Co2Sc3Si3 [Cmcm, No. 63] / r²SCAN / Sc rms displacement from equilibrium along a, ⟨u_a²⟩^(1/2), at 298 K: 0.079 Å / square root of the b-axis mean-square displacement of Sc at 298 K: 0.075 Å / u_rms,∥c(Sc, 298 K): 0.067 Å / Co rms displacement from equilibrium along a, ⟨u_a²⟩^(1/2), at 298 K: 0.065 Å / square root of the b-axis mean-square displacement of Co at 298 K: 0.071 Å / u_rms,∥c(Co, 298 K): 0.074 Å
hexagonal perovskite Ba3Cr2O9W / r²SCAN+U / u_rms,∥c(Ba, 298 K): 0.079 Å / Ba RMS displacement ⊥ c at 298 K: 0.073 Å / u_rms,∥c(Cr, 298 K): 0.055 Å / Cr RMS displacement ⊥ c at 298 K: 0.058 Å / u_rms,∥c(W, 298 K): 0.049 Å / W RMS displacement ⊥ c at 298 K: 0.051 Å